First-principles data

SevenNet-0 (machine-learned potential) predicts that Ga4PN2Sb (Pm) (remark: doubtful: it relaxed to a cell whose proportions differ from the given one's by over 8%) has a cell volume of 141.4 Å³ and a number of formula units Z of 1. DFT-PBEsol predicts that MoN (P63/mmc, hexagonal) has a volume of the conventional unit cell (8 atoms) of 78.48 Å³.